Computed values

At the r2SCAN level, monoclinic C3Cr2Th2 (space group C2/m, no. 12) shows a plasma energy ħω_p of 2.10 eV, an rms electron group velocity at EF of 2.39 ×10⁵ m/s, an interconnect figure of merit ρλ of 28.5 ×10⁻¹⁶ Ω m², a minimum unscreened plasma frequency of 1.56 eV, a largest principal plasma frequency of 2.52 eV and a resistivity–mean free path product along the best axis of 19.6 ×10⁻¹⁶ Ω m². According to r2SCAN, orthorhombic BaIn4MgPd2 (space group Amm2, no. 38) has a plasma energy ħω_p of 4.10 eV, an rms electron group velocity at EF of 7.12 ×10⁵ m/s, an interconnect figure of merit ρλ of 22.3 ×10⁻¹⁶ Ω m², a minimum unscreened plasma frequency of 3.49 eV, a largest principal plasma frequency of 4.71 eV and a resistivity–mean free path product along the best axis of 16.8 ×10⁻¹⁶ Ω m². At the r2SCAN level, orthorhombic La3Pd2Sn3 (space group Cmcm, no. 63) shows a plasma energy ħω_p of 2.25 eV, an rms electron group velocity at EF of 3.63 ×10⁵ m/s, an interconnect figure of merit ρλ of 38.0 ×10⁻¹⁶ Ω m², a minimum unscreened plasma frequency of 1.62 eV, a largest principal plasma frequency of 2.74 eV and a resistivity–mean free path product along the best axis of 28.6 ×10⁻¹⁶ Ω m². At the r2SCAN+rVV10 level, tetragonal Ba6O2Sb3 (space group I4/mmm, no. 139) shows a plasma energy ħω_p of 1.55 eV, an rms electron group velocity at EF of 2.36 ×10⁵ m/s, an interconnect figure of merit ρλ of 56.5 ×10⁻¹⁶ Ω m², a minimum unscreened plasma frequency of 0.28 eV, a largest principal plasma frequency of 1.89 eV and a resistivity–mean free path product along the best axis of 38.2 ×10⁻¹⁶ Ω m². At the r2SCAN level, cubic CFe3V3 (space group Fd-3m, no. 227) shows a plasma energy ħω_p of 2.19 eV, an rms electron group velocity at EF of 1.70 ×10⁵ m/s, an interconnect figure of merit ρλ of 18.9 ×10⁻¹⁶ Ω m² and a charge-current spin polarization Pj of 3 %. At the r2SCAN level, monoclinic Al5HfZn2 (space group C2/m, no. 12) shows a plasma energy ħω_p of 4.97 eV, an rms electron group velocity at EF of 7.08 ×10⁵ m/s, an interconnect figure of merit ρλ of 15.3 ×10⁻¹⁶ Ω m², a minimum unscreened plasma frequency of 4.62 eV, a largest principal plasma frequency of 5.23 eV and a resistivity–mean free path product along the best axis of 14.4 ×10⁻¹⁶ Ω m². At the r2SCAN level, MgNi3N (space group Pm-3m) shows a plasma energy ħω_p of 3.46 eV, an rms electron group velocity at EF of 3.04 ×10⁵ m/s and an interconnect figure of merit ρλ of 13.3 ×10⁻¹⁶ Ω m². At the r2SCAN level, hexagonal MoNi3Pt3 (space group P63/m, no. 176) shows a plasma energy ħω_p of 2.60 eV, an rms electron group velocity at EF of 2.27 ×10⁵ m/s, an interconnect figure of merit ρλ of 18.3 ×10⁻¹⁶ Ω m², a minimum unscreened plasma frequency of 2.53 eV, a largest principal plasma frequency of 2.75 eV and a resistivity–mean free path product along the best axis of 17.0 ×10⁻¹⁶ Ω m². At the r2SCAN+rVV10 level, tetragonal Ba8Sb5Te (space group I-4, no. 82) shows a plasma energy ħω_p of 1.26 eV, an rms electron group velocity at EF of 1.82 ×10⁵ m/s, an interconnect figure of merit ρλ of 63.8 ×10⁻¹⁶ Ω m², a minimum unscreened plasma frequency of 1.24 eV, a largest principal plasma frequency of 1.31 eV and a resistivity–mean free path product along the best axis of 58.8 ×10⁻¹⁶ Ω m². According to r2SCAN, cubic Ce3Ga (space group Pm-3m, no. 221) has a plasma energy ħω_p of 2.83 eV, an rms electron group velocity at EF of 2.24 ×10⁵ m/s, an interconnect figure of merit ρλ of 17.7 ×10⁻¹⁶ Ω m² and a charge-current spin polarization Pj of -55 %. According to r2SCAN, tetragonal Al2PdRh (space group P4/mmm, no. 123) has a plasma energy ħω_p of 6.61 eV, an rms electron group velocity at EF of 7.46 ×10⁵ m/s, an interconnect figure of merit ρλ of 9.00 ×10⁻¹⁶ Ω m², a minimum unscreened plasma frequency of 5.04 eV, a largest principal plasma frequency of 7.27 eV and a resistivity–mean free path product along the best axis of 7.24 ×10⁻¹⁶ Ω m². At the r2SCAN level, Sr2Mg3Cd (space group R-3m) shows a plasma energy ħω_p of 4.53 eV, an rms electron group velocity at EF of 5.59 ×10⁵ m/s, an interconnect figure of merit ρλ of 15.1 ×10⁻¹⁶ Ω m², a minimum unscreened plasma frequency of 4.48 eV, a largest principal plasma frequency of 4.65 eV and a resistivity–mean free path product along the best axis of 14.6 ×10⁻¹⁶ Ω m². According to r2SCAN, monoclinic Fe2InSc2 (space group C2/m, no. 12) has a plasma energy ħω_p of 2.21 eV, an rms electron group velocity at EF of 2.07 ×10⁵ m/s, an interconnect figure of merit ρλ of 23.8 ×10⁻¹⁶ Ω m², a minimum unscreened plasma frequency of 1.89 eV, a largest principal plasma frequency of 2.66 eV and a resistivity–mean free path product along the best axis of 17.1 ×10⁻¹⁶ Ω m². At the r2SCAN level, Ti5Pd4Zn (space group Pmmm) shows a plasma energy ħω_p of 4.02 eV, an rms electron group velocity at EF of 3.55 ×10⁵ m/s, an interconnect figure of merit ρλ of 11.5 ×10⁻¹⁶ Ω m², a minimum unscreened plasma frequency of 3.40 eV, a largest principal plasma frequency of 4.60 eV and a resistivity–mean free path product along the best axis of 9.31 ×10⁻¹⁶ Ω m². According to r2SCAN, tetragonal AgHf4Pd (space group P4/mmm, no. 123) has a plasma energy ħω_p of 3.70 eV, an rms electron group velocity at EF of 4.12 ×10⁵ m/s, an interconnect figure of merit ρλ of 18.1 ×10⁻¹⁶ Ω m², a minimum unscreened plasma frequency of 2.81 eV, a largest principal plasma frequency of 4.07 eV and a resistivity–mean free path product along the best axis of 14.5 ×10⁻¹⁶ Ω m². At the r2SCAN level, Cr5B2As (space group I4/mcm) shows a plasma energy ħω_p of 1.94 eV, an rms electron group velocity at EF of 1.59 ×10⁵ m/s, an interconnect figure of merit ρλ of 23.2 ×10⁻¹⁶ Ω m², a minimum unscreened plasma frequency of 1.61 eV, a largest principal plasma frequency of 2.09 eV and a resistivity–mean free path product along the best axis of 20.1 ×10⁻¹⁶ Ω m².